triclinic CoSr2SbO6 in P-1, No. 2 was studied in r²SCAN, where its volume of the unit cell equals 255.0 Å³, its number of atoms in the cell equals 20 and its volume per atom equals 12.75 Å³.

monoclinic ordered Rb0.5K0.5FeCl4 in C2/m, No. 12 was studied in r2SCAN+U+rVV10, where its unit cell volume equals 738.7 Å³, its number of atoms in the cell equals 24 and its volume per atom equals 30.78 Å³.